First-principles data

We ran DFT (LDA) on TlInTe₃ (#160) and found that its unit cell volume (hexagonal axes, Z = 3) is 446.5 Å³. We ran DFT-PBEsol on AlIn₂GaTe₄ (#23) and found that its unit cell volume is 449.6 Å³ and its number of formula units Z is 2. We ran PBEsol+D3(BJ) on In2AlBN4 (I-4) and found that its unit cell volume is 176.8 Å³, its number of formula units Z is 2 and its volume per atom is 11.05 Å³. When Na2LiH3I2ClBr3 (P1) is calculated with DFT-r2SCAN, the unit cell volume (Z = 1) is 353.6 Å³.